According to DFT-r2SCAN, CrRuIrGa (F-43m) has a shear modulus μ of 146 GPa, a modulus of elasticity of 366 GPa, a Poisson's ratio (μ) of 0.26, a mass density of 12.8 g/cm³, a hydrostatic bulk modulus of 252 GPa and a universal elastic anisotropy index of 0.16.